As measured, unstrained Ta (bcc, Im-3m) has a density of 16654 kg/m³ (293 K). DFT-PBEsol predicts that body-centered cubic tantalum (+1% isotropic strain within the (001) plane) has a density ρ of 16.88 g/cm³, a mean nearest-neighbour distance of 2.849 Å, a minimum first-shell coordination distance d_min of Ta of 2.849 Å, a longest Ta bond length in the first coordination shell of 2.849 Å and a strain component in the direction normal to (001) of -1.116 %.